La₃Al₂TiO₉ (space group C2/m) by r2SCAN+U -> maximum sphere-projected spin moment 0.63 μB
BaLaIn (space group P4/nmm) by r2SCAN meta-GGA -> maximum sphere-projected spin moment 0.28 μB
Mn₂O₃(OH) (space group Pmc2₁) by r2SCAN+U -> maximum sphere-projected spin moment 3.30 μB, average spin splitting in the highest 1 eV of occupied states 0.011 eV, avg. spin splitting (CBM to CBM + 1 eV) 0.013 eV
Na3Mg2US6 (space group C2/m) by r2SCAN meta-GGA -> maximum sphere-projected spin moment 1.20 μB